triclinic CaGe$_2$O$_5$ (010)/tetragonal Ba$_2$ZnN$_2$ (110) heterointerface by r2SCAN+rVV10 with HSE06 band edges -> valence band offset of CaGe$_2$O$_5$ with respect to Ba$_2$ZnN$_2$ -3.74 eV, conduction band offset of CaGe$_2$O$_5$ with respect to Ba$_2$ZnN$_2$ -0.256 eV
Ba2 Li1 Te5 U1 (space group Cmc2_1, no. 36) by r2SCAN+rVV10 -> calculated band gap E$_g$ 0.18 eV
Rb$_3$As$_2$ (space group C2/c, No. 15) by HISS -> calculated band gap E$_g$ 0.00 eV
C$_3$H$_9$In (space group P4$_2$/n, No. 86) by vdW-DF-cx (remark: doubtful) -> directionally averaged hole effective mass (harmonic mean) 5.565 m_0
VSF$_3$ (space group P2$_1$/c, No. 14) by r2SCAN+U -> E$_{hull}$ 275 meV per atom, calculated density 3.15 g/cc
KF (space group Fm$\bar{3}$m, No. 225) by DFT-HSE06 -> calculated band gap E$_g$ 8.26 eV; vs measured: band gap 11.0 eV (NaCl structure, approximate value)
rutile GeO$_2$, vacancy on the germanium sublattice paired with a silicon atom occupying a germanium lattice site by DFT-r2SCAN (remark: Si_Ge–v_Ge(-4) may not be converged; Si_Ge–v_Ge can rearrange into a lower defect) -> (−3/−4) charge transition level above the VBM 1.28 eV
ScW$_5$Mo$_6$ (space group Immm, No. 71) by DFT-r2SCAN -> calculated band gap E$_g$ 0.00 eV
Ag$_3$SbSe$_2$S$_2$ (space group C2, No. 5), silicon atom occupying an antimony lattice site, in the growth environment that most promotes this defect by r2SCAN+rVV10 with HSE06 band edges (remark: further charges may be stable) -> formation energy for E$_F$ in the middle of the band gap 0.59 eV
MgHf$_2$Rh (space group P4mm, No. 99), pressure: 6 GPa by HISS -> frequency of the lowest Γ-point optical mode (negative values denote imaginary frequencies) 127.8 cm-1
TiTaWRu (space group P4mm, No. 99) by DFT-r2SCAN -> DOS at E$_F$ 0.52 per eV per atom
PrH$_3$ (space group C2/m, No. 12) by DFT-PBEsol -> average volume per atom 10.1 Å3/atom